Computed values

With DFT (r2SCAN), we obtain for Ta2OsIrSi2 in Pmc2_1, no. 26 a conventional cell volume of 176.8 Å³ and a number of formula units Z of 2.